crystal	space group	theory	remark	result
Tb2Mg intermetallic	I4/mmm	DFT-r2SCAN	-	states at Fermi level 0.95 per eV per atom; unenhanced Sommerfeld coefficient 6.72 mJ/(mol K²); density 6.46 g/cm³; net moment without 4f moments 0.81 μB per formula unit
Au10Ir40W50 glass	-	DFT-r2SCAN	a learned potential made the glass; some cells are partly ordered	states at Fermi level 0.64 per eV per atom; bare Sommerfeld coefficient 1.8 ×10⁻⁴ k_B/K per atom
W67Si33 glass (at.%)	-	DFT-r2SCAN	a learned potential made the glass	states at Fermi level 0.51 per eV per atom; bare Sommerfeld coefficient 1.4 ×10⁻⁴ k_B/K per atom
Ti55Zr14Y12N19 glass (at.%)	-	DFT-r2SCAN	a learned potential made the glass; some cells are partly ordered	states at Fermi level 0.91 per eV per atom; bare Sommerfeld coefficient 2.5 ×10⁻⁴ k_B/K per atom
Cu20Zr80 glass	-	DFT-r2SCAN	a learned potential made the glass	states at Fermi level 1 per eV per atom; bare Sommerfeld coefficient 2.9 ×10⁻⁴ k_B/K per atom
W78Al22 glass (at.%)	-	DFT-r2SCAN	a learned potential made the glass; some cells are partly ordered	states at Fermi level 0.56 per eV per atom; bare Sommerfeld coefficient 1.6 ×10⁻⁴ k_B/K per atom
Sm3Ir2Si2	Cmcm	DFT-r2SCAN	4f levels left out	states at Fermi level 0.43 per eV per atom; unenhanced Sommerfeld coefficient 7.07 mJ/(mol K²); density 10.17 g/cm³; states at Fermi level with spin-orbit coupling 0.43 per eV per atom
Ta79Cu15Ti6 glass (at.%)	-	DFT-r2SCAN	a learned potential made the glass; some cells are partly ordered	states at Fermi level 0.82 per eV per atom; bare Sommerfeld coefficient 2.3 ×10⁻⁴ k_B/K per atom
amorphous Ti59Mo27Pd14	-	DFT-r2SCAN	a learned potential made the glass	states at Fermi level 1 per eV per atom; bare Sommerfeld coefficient 2.9 ×10⁻⁴ k_B/K per atom
amorphous Ni34Zr25Ti24P17	-	DFT-r2SCAN	a learned potential made the glass	states at Fermi level 0.77 per eV per atom; bare Sommerfeld coefficient 2.2 ×10⁻⁴ k_B/K per atom
Ni66W34 glass (at.%)	-	DFT-r2SCAN	a learned potential made the glass; some cells are partly ordered	states at Fermi level 0.90 per eV per atom; bare Sommerfeld coefficient 2.5 ×10⁻⁴ k_B/K per atom
amorphous Zr61Si39	-	DFT-r2SCAN	a learned potential made the glass	states at Fermi level 0.64 per eV per atom; bare Sommerfeld coefficient 1.8 ×10⁻⁴ k_B/K per atom
Ni56Mo21Si23 glass (at.%)	-	DFT-r2SCAN	a learned potential made the glass	states at Fermi level 0.68 per eV per atom; bare Sommerfeld coefficient 1.9 ×10⁻⁴ k_B/K per atom
amorphous Ta70C30	-	DFT-r2SCAN	a learned potential made the glass	states at Fermi level 0.46 per eV per atom; bare Sommerfeld coefficient 1.3 ×10⁻⁴ k_B/K per atom
amorphous Zr67Ni26Al7	-	DFT-r2SCAN	a learned potential made the glass	states at Fermi level 0.95 per eV per atom; bare Sommerfeld coefficient 2.6 ×10⁻⁴ k_B/K per atom
SmCuCd intermetallic	P-62m	DFT-r2SCAN	-	states at Fermi level 0.73 per eV per atom; unenhanced Sommerfeld coefficient 5.16 mJ/(mol K²); density 8.41 g/cm³